{"formula": "CdZn3Se4", "sg": "P-4m2", "xc": "r2SCAN with spin–orbit coupling", "undoped conductivity over relaxation time (900 K) [×10¹⁸ per Ω m s]": 0.00050}
{"formula": "ThTe3 (thorium tritelluride)", "sg": "P21/m", "xc": "r2SCAN with spin–orbit coupling", "remark": "The undoped crystal's own electrons and holes change the coefficient by 10 μV/K or more up to 10¹⁹ per cm³ at 600 K and up to 10²⁰ at 900 K, and the second set's often at heavier doping and lower temperature too. Those values, of which some even have their sign reversed, hang on the gap, and on giving electrons and holes the same relaxation time. r2SCAN usually makes a gap too narrow", "undoped conductivity over relaxation time (third, 300 K) [×10¹⁸ per Ω m s]": 8e-05, "undoped conductivity over relaxation time (third, 600 K) [×10¹⁸ per Ω m s]": 0.021, "undoped conductivity over relaxation time (third, 900 K) [×10¹⁸ per Ω m s]": 0.14}
{"formula": "B1 zirconium carbide", "xc": "r2SCAN with spin–orbit coupling", "remark": "The undoped crystal's own electrons and holes change the coefficient by 10 μV/K or more up to 10²¹ per cm³ at 300 K, up to 10²¹ at 600 K and up to 10²¹ at 900 K, and the second set's often at heavier doping and lower temperature too. Those values, of which some even have their sign reversed, hang on the overlap, and on giving electrons and holes the same relaxation time. r2SCAN can close a real gap. HSE06 gives these bands no gap", "undoped conductivity over relaxation time (300 K) [×10¹⁸ per Ω m s]": 210, "undoped conductivity over relaxation time (600 K) [×10¹⁸ per Ω m s]": 210, "undoped conductivity over relaxation time (900 K) [×10¹⁸ per Ω m s]": 220}
{"formula": "Ag2In2GeSe6", "sg": "Cc", "xc": "HSE06 with spin–orbit coupling", "undoped conductivity over relaxation time (900 K) [×10¹⁸ per Ω m s]": 0.0016}
{"formula": "In2SnTe4", "sg": "I-4", "xc": "HSE06 with spin–orbit coupling", "undoped conductivity over relaxation time (600 K) [×10¹⁸ per Ω m s]": 0.012, "undoped conductivity over relaxation time (900 K) [×10¹⁸ per Ω m s]": 0.17}
{"formula": "Sb2Se2S", "sg": "R-3m", "xc": "r2SCAN with spin–orbit coupling", "remark": "The undoped crystal's own electrons and holes change the coefficient by 10 μV/K or more up to 10¹⁸ per cm³ at 300 K, up to 10¹⁹ at 600 K and up to 10²⁰ at 900 K, and the second set's often at heavier doping and lower temperature too. Those values hang on the gap, and on giving electrons and holes the same relaxation time. r2SCAN usually makes a gap too narrow. HSE06 gives these bands a gap of 0.18 eV", "undoped conductivity over relaxation time (300 K) [×10¹⁸ per Ω m s]": 0.14, "undoped conductivity over relaxation time (600 K) [×10¹⁸ per Ω m s]": 0.64}
{"formula": "Zr2RuPdSb2", "sg": "I-42d", "xc": "r2SCAN with spin–orbit coupling", "remark": "The undoped crystal's own electrons and holes change the coefficient by 10 μV/K or more up to 10¹⁹ per cm³ at 900 K, and the second set's often at heavier doping and lower temperature too. Those values hang on the gap, and on giving electrons and holes the same relaxation time. HSE06 gives these bands a gap of 1.14 eV", "undoped conductivity over relaxation time (600 K) [×10¹⁸ per Ω m s]": 0.0011, "undoped conductivity over relaxation time (900 K) [×10¹⁸ per Ω m s]": 0.043}
{"formula": "Ba2Zn2Sb2O", "sg": "P63/mmc", "xc": "HSE06 with spin–orbit coupling", "undoped conductivity over relaxation time (a, 600 K) [×10¹⁸ per Ω m s]": 0.0017, "undoped conductivity over relaxation time (a, 900 K) [×10¹⁸ per Ω m s]": 0.049}
{"formula": "SrSiP2", "sg": "I-42d", "xc": "r2SCAN with spin–orbit coupling", "undoped conductivity over relaxation time (900 K) [×10¹⁸ per Ω m s]": 0.00051}
{"formula": "Ag2CuTaTe4", "sg": "P-42m", "xc": "r2SCAN with spin–orbit coupling", "undoped conductivity over relaxation time (a, 600 K) [×10¹⁸ per Ω m s]": 5.4e-05, "undoped conductivity over relaxation time (a, 900 K) [×10¹⁸ per Ω m s]": 0.0051, "undoped conductivity over relaxation time (c, 600 K) [×10¹⁸ per Ω m s]": 3.6e-05, "undoped conductivity over relaxation time (c, 900 K) [×10¹⁸ per Ω m s]": 0.0037}
{"formula": "AgGaTeSe", "sg": "Cc", "xc": "HSE06 with spin–orbit coupling", "undoped conductivity over relaxation time (600 K) [×10¹⁸ per Ω m s]": 2.2e-05, "undoped conductivity over relaxation time (900 K) [×10¹⁸ per Ω m s]": 0.0022}
{"formula": "BaAg2SiTe3Se", "sg": "P1", "xc": "HSE06 with spin–orbit coupling", "undoped conductivity over relaxation time (300 K) [×10¹⁸ per Ω m s]": 2.1e-05, "undoped conductivity over relaxation time (600 K) [×10¹⁸ per Ω m s]": 0.012, "undoped conductivity over relaxation time (900 K) [×10¹⁸ per Ω m s]": 0.12}